Calculations on orthorhombic LiGaCO4 (Pnma) with DFT-PBEsol yield a shallow-donor binding energy in the hydrogenic effective-mass approximation of 95.61 meV, a donor Bohr radius of 7.3 Å and a static dielectric constant for point-charge screening of 10.4. With DFT-r2SCAN, we obtain for wolframite InTaO4 (P2/c) a shallow-donor binding energy in the hydrogenic effective-mass approximation of 86.59 meV, a donor Bohr radius of 4.9 Å and a static dielectric constant for point-charge screening of 16.8.